Simulation summary

Q: What does r²SCAN+U give for Mn₃Sr₄O₈Cl₂ (space group I4/mmm)?
A: The elastic stiffness constant C11 is 224 GPa, the elastic stiffness constant C12 is 87.8 GPa, the elastic stiffness constant C13 is 36.7 GPa, the elastic stiffness constant C33 is 62.5 GPa, the elastic stiffness constant C44 is 48.8 GPa and the elastic stiffness constant C66 is 102 GPa.